DFT results

CuAlSiO4 (Imma) by DFT-PBEsol → conventional cell volume 257.8 Å³, number of atoms in the cell 28